DFT results

When beta-LiGaO2 is calculated with r2SCAN, the ε(0) is 6.6. In the lab, it shows a static permittivity of 8.5 (for longitudinal-wave transducer element).
We ran r²SCAN and HSE06 on trippkeite CuAs2O4 and found that its ε(0) is 7.2.